First-principles data

Q: What does hybrid DFT (HSE06) give for Be2 La2 O7 Ti1 (space group P-42_1m, No. 113)?
A: The computed E_g (direct) is 5.64 eV, the computed band gap in the presence of spin-orbit coupling is 5.61 eV, the D_calc is 5.11 g/cc and the energy relative to competing phases is 25 meV per atom.

Task: estimate the r2SCAN+rVV10 result for C18H36Cl4N8O6Pt (space group P-1, No. 2).
Answer: energy above the convex hull 299 meV per atom, cohesive energy 4.23 eV per atom, D_calc 1.85 g/cc and energy of formation including the spin-orbit interaction -0.263 eV per atom

Q: What does DFT (r2SCAN) give for C1 Sn5 (space group Fmmm, No. 69)?
A: The electronic density of states near the Fermi level (within about 0.4 eV) is 0.290 states/eV per atom.

Task: estimate the r2SCAN with HSE06 band edges result for the ScP/3C-SiC(110) interface (remark: this method failed its lab check).
Answer: electron injection barrier 0.46 eV and hole injection barrier 1.76 eV

Q: What does r2SCAN+rVV10 give for Fd-3m YRh2(111) on Fm-3m Au(111)?
A: The interface separation energy is 3.09 J/m2, the shortest film–substrate distance is 2.75 Å and the contact potential V_c is -1.86 eV.

Q: What does MS-PBEl give for a (100)-oriented surface of Co2 Pr1 Si2 (space group I4/mmm, No. 139) (slab thickness = 3.9 Å) (remark: doubtful)?
A: The work function Φ is 3.9 eV.

Q: What does r2SCAN+U give for Ag1 Cd2 Co1 F8 (space group Cmmm, No. 65)?
A: The Co NQCC (absolute value) is 115 MHz and the max. NQR freq. (Co) is 22.3 MHz.

Task: estimate the r2SCAN+rVV10 result for PrNpO2I2 (space group P4mm) (remark: 4f levels left out).
Answer: energy above the convex hull 28 meV per atom, D_calc 7.26 g/cc and total magnetic moment μ_tot excluding 4f electrons 0.00 μB per formula unit

Q: What does DFT (r2SCAN) give for cubic CsSnBr3 (space group Pm-3m)?
A: The bulk modulus K is 22 GPa.

Q: What does r2SCAN+rVV10 give for non-crystalline Hf0.81Si0.19OxNy (N/(N+O) = 0.32) (remark: a learned potential made the glass)?
A: The material density is 8.655 g/cc, the Young modulus is 152.126 GPa, the average cation CN is 5.705, the avg. bond length is 2.070 Å and the E_form is -2.895 eV per atom.

Task: estimate the DFT (r2SCAN) result for Ga3 Sr1 Zn1 (space group I4mm, No. 107).
Answer: D(E_F) 0.30 per eV per atom

Q: What does DFT (r2SCAN) give for As3 C1 S3 Sc8 (space group R-3m, No. 166) (remark: metallic, and in good metals electrons carry most of the heat)?
A: The ratio of bulk modulus to shear modulus is 1.43, the v_l is 6.57 km s⁻¹, the transverse sound velocity is 3.95 km s⁻¹, the average acoustic velocity is 4.37 km s⁻¹, the Debye characteristic temperature is 484 K and the minimum phonon thermal conductivity is 1.1 W m-1 K-1.

Q: What does DFT (r2SCAN) give for Ni2 Si1 Y2 (space group C2/c, No. 15)?
A: The elastic constant C46 is 8.1 GPa.

Q: What does DFT (r2SCAN) give for Mg2RhPd (space group P4/mmm)?
A: The bandwidth of hyperbolic dispersion is 0.00 eV and the average interband ε₂ between 800 and 2500 nm is 24.

Task: estimate the DFT (PBEsol) result for As1 Mn8 Se7 (space group P-6m2, No. 187).
Answer: bulk modulus K 50 GPa

Q: What does r2SCAN with HSE06 band edges give for an oxygen monovacancy in Ca1 O4 Sr3 (space group Cmmm, No. 65) (Wyckoff position 4i (0, 0.26, 0)) (remark: further charges may be stable)?
A: The (+2/+1) level relative to the valence band maximum is 2.33 eV, the (+2/+1) level's depth below the conduction band minimum is 2.49 eV, the (+1/0) level relative to the valence band maximum is 4.03 eV and the (+1/0) level's depth below the conduction band minimum is 0.79 eV.

Q: What does PET-OMAD-S+D3(BJ) (machine-learned potential) give for lead replacing tin (site 1 of 2) in Mg3 O6 Sn2 Zn1 (space group Pm, No. 6) (1 in every 4 substituted)?
A: The substitutional energy is 0.3 eV.

Q: What does r2SCAN with spin–orbit coupling give for positive charge carriers (holes) in F6 Ge1 Zn2 (space group P-31m, No. 162)?
A: The Seebeck coefficient (1e+18 cm⁻³ doping, 300 K) is 574 μV K⁻¹, the Seebeck coefficient (1e+19 cm⁻³ doping, 300 K) is 377 μV K⁻¹, the Seebeck coefficient (1e+20 cm⁻³ doping, 300 K) is 190 μV K⁻¹ and the Seebeck coefficient (1e+21 cm⁻³ doping, 300 K) is 63 μV K⁻¹.

Q: What does rVV10 give for stibnite Sb2S3 (space group Pnma) (+2% uniaxial strain along [001])?
A: The E_strain is 1.100 meV per atom and the uniaxial normal stress (compression negative) is 0.673 GPa.

Task: estimate the HSEsol+SOC result for Cu1 Hf1 Nb1 Ta1 (space group F-43m, No. 216).
Answer: electronic density of states near the Fermi level (within about 0.2 eV) 0.697 states/eV per atom and mean carrier speed at the Fermi energy 3.866 10⁵ m/s

Q: What does DFT (r2SCAN) give for Ag1 Pd2 Pt1 (space group Cmmm, No. 65)?
A: The shortest Ag–Ag distance is 2.77 Å, the shortest Pd–Pd distance is 2.77 Å and the shortest Pt–Pt distance is 2.77 Å.

Task: estimate the DFT (r2SCAN) result for Au1 Ca3 Ge2 In3 (space group P-62m, No. 189).
Answer: elastic constant C11 108 GPa, elastic constant C12 34.4 GPa, elastic constant C13 31.9 GPa, elastic constant C33 118 GPa and elastic constant C44 45.9 GPa

Task: estimate the r2SCAN with HSE06 band edges result for Sn on Zn's site in Zn2Sn2AsP3 (space group C2).
Answer: zero-phonon transition energy for hole capture by the q = +1 defect 1.21 eV, Franck–Condon shift for hole capture at charge +1 0.30 eV, mean energy of the phonons coupled to hole capture by a centre of charge +1 29 meV, lower bound on the Huang–Rhys factor S for hole capture in charge state +1 10.6, crossing-point barrier for nonradiative multiphonon hole capture by the center in charge state +1 0.68 eV and PL peak position for radiative hole capture by the +1 charge state 0.91 eV

Q: What does r2SCAN+rVV10 with HSE06 band edges give for antisite selenium on the germanium sublattice in Ge1 K4 Se4 (space group P-43n, No. 218) (2a site at (0, 0, 0)) (remark: further charges may be stable)?
A: The zero-phonon transition energy for hole capture by the q = -1 defect is 2.34 eV, the Franck–Condon shift for hole capture at charge -1 is 0.99 eV, the mean energy of the phonons coupled to hole capture by a centre of charge -1 is 15 meV, the lower bound on the Huang–Rhys factor S for hole capture in charge state -1 is 64.7, the crossing-point barrier for nonradiative multiphonon hole capture by the center in charge state -1 is 0.46 eV and the PL peak position for radiative hole capture by the -1 charge state is 1.35 eV.

Task: estimate the r2SCAN+rVV10 result for R-3m YOF(0001) deposited on R-3m SnSb2Te4(0001).
Answer: interface separation energy 0.23 J/m2, shortest film–substrate distance 3.18 Å and interface dipole potential step ΔV 0.02 eV

Task: estimate the DFT (r2SCAN) result for Cu1 S3 Sc1 Zn1 (space group R3m, No. 160).
Answer: bulk modulus K 85 GPa

Task: estimate the HISS result for Si7 Sn1 (space group Amm2, No. 38) (at the lattice parameters of GeSi7).
Answer: computed bandgap 0.8 eV

Task: estimate the DFT (r2SCAN) result for CuPt-ordered GaAlAs2 (space group R3m, No. 160) ((0001) biaxial strain, ε = +1.5%).
Answer: lattice parameter a 4.072 Å, lattice parameter c 19.51 Å, D_calc 4.383 g/cc, average nearest-neighbor distance ⟨d_NN⟩ 2.460 Å, smallest first-neighbour distance of arsenic 2.459 Å and distance from As to its farthest first-shell neighbor 2.485 Å

Q: What does DFT (r2SCAN) give for Sr2AuZn (space group P21/m) (+1.5% biaxial strain in the (001) plane)?
A: The lattice parameter a is 6.390 Å, the b-axis length is 4.589 Å, the lattice parameter c is 8.921 Å, the D_calc is 5.918 g/cc, the average nearest-neighbor distance ⟨d_NN⟩ is 2.991 Å and the smallest first-neighbour distance of zinc is 2.712 Å.

Task: estimate the DFT (r2SCAN) result for C4 Mg1 N8 Sn3 (space group R-3m, No. 166).
Answer: computed smallest valence-to-conduction band gap at the same k-point 2.168 eV

Q: What does hybrid DFT (HSE06) give for Ge1 Mg2 O9 Ta2 (space group R3c, No. 161)?
A: The computed E_g (direct) is 5.20 eV, the computed band gap in the presence of spin-orbit coupling is 4.85 eV, the D_calc is 7.22 g/cc and the energy relative to competing phases is 103 meV per atom.

Task: estimate the DFT (r2SCAN) result for Pd1 Rh1 Si2 Sr1 (space group I-4m2, No. 119).
Answer: CIE L* 74, a* 0.00, b* coordinate in CIELAB colour space 14 and C* 14